Simulation summary

## HfB12(111)/Mg3Sb2(0001) stack
r2SCAN+rVV10 with HSE06 band edges results
remark: this method failed a lab check: a barrier's change between two metals on one substrate
electron barrier height: 0.46 eV

## Na deposited on AlAs(001)
r2SCAN with HSE06 band edges results
remark: this method failed a lab check: a barrier's change between two contacts on one III–V crystal; this method failed a lab check: a barrier's change between two nitrides or other such compounds on Si or Ge
electron barrier height: 0.602 eV
hole barrier height: 1.39 eV

## monolayer antimonene on W(110)
r2SCAN+rVV10 with HSE06 band edges results
remark: this method failed a lab check: a barrier's change between two contacts, against spectra
electron barrier height: 0.879 eV
hole barrier height: 0.59 eV

## Hf3AlN(001)/InGaP2(112) [zincblende (110)] stack
r2SCAN+rVV10 with HSE06 band edges results
remark: this method failed a lab check: a barrier's change between two metals on one substrate
electron barrier height: 0.949 eV
hole barrier height: 0.831 eV

## LaPd5 deposited on GaN(000-1)
r2SCAN with HSE06 band edges results
remark: this method failed its lab check
electron barrier height: 2.01 eV
hole barrier height: 1.14 eV

## SrHg(100)/CuAlTe2(001) stack
r2SCAN+rVV10 with HSE06 band edges results
remark: this method failed a lab check: a barrier's change between two metals on one substrate
electron barrier height: 1.39 eV
hole barrier height: 0.72 eV

## LiPd(10-11)/La2Hf2O7(110) stack
r2SCAN+rVV10 with HSE06 band edges results
remark: this method failed a lab check: a barrier's change between two metals on one substrate
electron barrier height: 1.83 eV
hole barrier height: 4.07 eV

## ZrSi2 deposited on Ga2AsSb(001)
r2SCAN with HSE06 band edges results
remark: this method failed a lab check: a barrier's change between two contacts on one III–V crystal; this method failed a lab check: a barrier's change between two nitrides or other such compounds on Si or Ge
electron barrier height: 0.29 eV
hole barrier height: 0.12 eV

## MgPd(110)/Mg3P2(110) stack
r2SCAN+rVV10 with HSE06 band edges results
remark: this method failed a lab check: a barrier's change between two metals on one substrate
electron barrier height: 0.76 eV
hole barrier height: 1.47 eV

## HfGa3 on ZnO(0001)
r2SCAN with HSE06 band edges results
remark: this method failed its lab check
electron barrier height: -1.23 eV
hole barrier height: 3.73 eV

## CoSi2(110)/PrOBr(001) stack
r2SCAN+rVV10 with HSE06 band edges results
remark: this method failed a lab check: a barrier's change between two metals on one substrate; 4f levels left out
electron barrier height: 2.24 eV
hole barrier height: 3.14 eV

## Ti3Al(10-10)/Pb2O3(10-2) stack
r2SCAN+rVV10 with HSE06 band edges results
remark: this method failed a lab check: a barrier's change between two metals on one substrate
electron barrier height: 0.19 eV
hole barrier height: 1.80 eV

## Ir(111) on TiO2(001) (anatase structure)
r2SCAN+rVV10 with HSE06 band edges results
electron barrier height: 0.70 eV

## PtIn2(110)/GaSb(110) stack
r2SCAN+rVV10 with HSE06 band edges results
remark: this method failed a lab check: a barrier's change between two metals on one substrate
electron barrier height: 0.45 eV
hole barrier height: 0.17 eV

## Tl deposited on BAs(001)
r2SCAN with HSE06 band edges results
remark: this method failed a lab check: a barrier's change between two contacts on one III–V crystal; this method failed a lab check: a barrier's change between two nitrides or other such compounds on Si or Ge
electron barrier height: 1.59 eV
hole barrier height: 0.17 eV

## interface between Ge0.8Mg0.2O1.8 and GaN
r2SCAN with hybrid band edges results
remark: a learned potential made the glass; this method failed a lab check: barrier for electrons
electron injection barrier: 1.147 eV

## Ni(001) on top of monoclinic tungsten trioxide-type WO3(001)
r2SCAN+rVV10 with HSE06 band edges results
electron barrier height: 0.25 eV

## CuAl2(110)/AlF3(0001) stack
r2SCAN+rVV10 with HSE06 band edges results
remark: this method failed a lab check: a barrier's change between two metals on one substrate
electron barrier height: 2.06 eV
hole barrier height: 8.68 eV

## Ni2Si on Si(001), with segregated Ag
r2SCAN with HSE06 band edges results
remark: this method failed its lab check
electron barrier height: 0.53 eV
hole barrier height: 0.59 eV

## S in place of Si at the interface of NiSi(101) on Si(111), 1.95×10¹⁴ per cm²
HSE06 hybrid DFT results
remark: an idealized interface; the same calculation in r2SCAN failed its lab check
Schottky barrier height for electrons: 0.40 eV
Schottky barrier height for holes: 0.76 eV

## Sn(100) on top of BaO-ended cubic perovskite-type BaZrO3(001)
r2SCAN+rVV10 with HSE06 band edges results
electron barrier height: 1.33 eV

## Cu(111)/cubic ZnS(110) stack, lattice match 3
r2SCAN+rVV10 with HSE06 band edges results
remark: this method failed a lab check: a barrier's change between two metals on one substrate
electron barrier height: 1.38 eV
hole barrier height: 2.02 eV
experiment: Cu on ZnS: Schottky barrier for electrons 1.75 eV (300 K, vacuum cleaved, photoresponse)

## Y2BiO2(103)/HfSiO4(110) stack
r2SCAN+rVV10 with HSE06 band edges results
remark: this method failed a lab check: a barrier's change between two metals on one substrate
electron barrier height: 1.97 eV
hole barrier height: 5.32 eV

## NiSi2(111)/MgAl2C2(0001) stack
r2SCAN+rVV10 with HSE06 band edges results
remark: this method failed a lab check: a barrier's change between two metals on one substrate
electron barrier height: 1.90 eV
hole barrier height: 0.625 eV

## Cu3Al(100)/InSe(0001) (P63/mmc) stack
r2SCAN+rVV10 with HSE06 band edges results
remark: this method failed a lab check: a barrier's change between two metals on one substrate
electron barrier height: -0.148 eV
hole barrier height: 1.27 eV

## NbSi2 on BP(001)
r2SCAN with HSE06 band edges results
remark: this method failed a lab check: a barrier's change between two contacts on one III–V crystal; this method failed a lab check: a barrier's change between two nitrides or other such compounds on Si or Ge
electron barrier height: 1.21 eV
hole barrier height: 0.74 eV

## Ag deposited on ZnO(0001)
r2SCAN with HSE06 band edges results
remark: this method failed its lab check
electron barrier height: 0.00 eV
hole barrier height: 2.50 eV
experiment: Ag on ZnO: Schottky barrier for electrons 0.67 eV (Ag/ZnO/Al diode, ideality factor 3.75)

## Sc3CoC4 deposited on GaAs(001)
r2SCAN with HSE06 band edges results
remark: this method failed its lab check
electron barrier height: 0.56 eV
hole barrier height: 0.66 eV

## Pm-3m MgPd(111) on R-3m SrUO4(01-12)
r2SCAN+rVV10 with HSE06 band edges results
remark: this method failed a lab check: a barrier's change between two metals on one substrate
electron barrier height: 0.478 eV
hole barrier height: 2.88 eV

## Mo3Si deposited on H-terminated diamond(001)
r2SCAN with HSE06 band edges results
remark: this method failed its lab check
electron barrier height: 4.91 eV
hole barrier height: 0.39 eV

## Ag(001) on top of TiO2-ended cubic perovskite-type SrTiO3(001)
r2SCAN+rVV10 with HSE06 band edges results
electron barrier height: 0.210 eV

## S on the shared Ge/Si sublattice at the interface of NiSi0.5Ge0.5(010) with Si0.5Ge0.5(001), impurity sheet density 1.62×10¹⁴ cm⁻²
r2SCAN meta-GGA results
remark: a lone dopant may differ; an idealized interface; this method failed its lab check
Schottky barrier height for electrons: 0.52 eV
Schottky barrier height for holes: 0.08 eV